DFT results

Calculations on Ga4InP2Sb3 (space group No. 119) with r²SCAN yield a bulk modulus of 61 GPa.
Calculations on negative charge carriers (e⁻) in gamma-GeSe4Sr2 with r²SCAN with spin–orbit coupling yield a highest power factor over relaxation time (300 K) of 2.7 ×10¹⁰ W/(m K² s), a highest power factor over relaxation time (600 K) of 7.0 ×10¹⁰ W/(m K² s) and a highest power factor over relaxation time (900 K) of 11 ×10¹⁰ W/(m K² s).